VRhGa (space group P6₃/mmc)
functional: r2SCAN
V-3d N(EF) per eV per V atom: 1.17
Rh-4d N(EF) per eV per Rh atom: 0.40
Ga-4s N(EF) per eV per Ga atom: 0.012
Ga-4p N(EF) per eV per Ga atom: 0.10

SrIrPdGaSn (space group P4/nmm)
functional: r2SCAN
Sr-4d N(EF) per eV per Sr atom: 0.44
Ir-5d N(EF) per eV per Ir atom: 0.31
Pd-4d N(EF) per eV per Pd atom: 0.29
Ga-4s N(EF) per eV per Ga atom: 0.050
Ga-4p N(EF) per eV per Ga atom: 0.85
Sn-5s N(EF) per eV per Sn atom: 0.061

NiGe3P4 (space group I-42m)
functional: r2SCAN
Ni-3d N(EF) per eV per Ni atom: 0.023
Ge-4s N(EF) per eV per Ge atom: 0.003
Ge-4p N(EF) per eV per Ge atom: 0.003
P-3p N(EF) per eV per P atom: 0.006

FePt₁₂Sn₃ (space group P4/mmm)
functional: r2SCAN
Fe-3d N(EF) per eV per Fe atom: 0.12
Pt-5d N(EF) per eV per Pt atom: 0.45
Sn-5s N(EF) per eV per Sn atom: 0.012
Sn-5p N(EF) per eV per Sn atom: 0.060

ZrRhSi (space group P-62m)
functional: r2SCAN
Zr-4d N(EF) per eV per Zr atom: 0.85
Rh-4d N(EF) per eV per Rh atom: 0.69
Si-3p N(EF) per eV per Si atom: 0.22

Ba5In3Ga2Sn (space group P-6m2)
functional: r2SCAN
Ba-5d N(EF) per eV per Ba atom: 0.24
In-5s N(EF) per eV per In atom: 0.017
In-5p N(EF) per eV per In atom: 0.20
Ga-4s N(EF) per eV per Ga atom: 0.022
Ga-4p N(EF) per eV per Ga atom: 0.35
Sn-5s N(EF) per eV per Sn atom: 0.003

CaCoPdSi₂ (space group I4̄m2)
functional: r2SCAN
Ca-3d N(EF) per eV per Ca atom: 0.29
Co-3d N(EF) per eV per Co atom: 0.61
Pd-4d N(EF) per eV per Pd atom: 0.18
Si-3p N(EF) per eV per Si atom: 0.30

La8Mg2Zn (space group C2/m)
functional: r2SCAN
La-5d N(EF) per eV per La atom: 1.04
La-4f N(EF) per eV per La atom: 0.11
Zn-3d N(EF) per eV per Zn atom: 0.011

Au₃Ge₂ (space group P1̄)
functional: r2SCAN
Au-5d N(EF) per eV per Au atom: 0.092
Ge-4s N(EF) per eV per Ge atom: 0.073
Ge-4p N(EF) per eV per Ge atom: 0.38

MgNiPt₂ (space group Cmmm)
functional: r2SCAN
Ni-3d N(EF) per eV per Ni atom: 1.16
Pt-5d N(EF) per eV per Pt atom: 0.36

Ba₂InSb₂ (space group Cmc2₁)
functional: r2SCAN+rVV10
Ba-5d N(EF) per eV per Ba atom: 0.23
In-5s N(EF) per eV per In atom: 0.26
In-5p N(EF) per eV per In atom: 0.17
Sb-5s N(EF) per eV per Sb atom: 0.029
Sb-5p N(EF) per eV per Sb atom: 0.26

Y5NiPb3 (space group P63/mcm)
functional: r2SCAN
Y-4d N(EF) per eV per Y atom: 1.02
Ni-3d N(EF) per eV per Ni atom: 0.41
Pb-6s N(EF) per eV per Pb atom: 0.015
Pb-6p N(EF) per eV per Pb atom: 0.19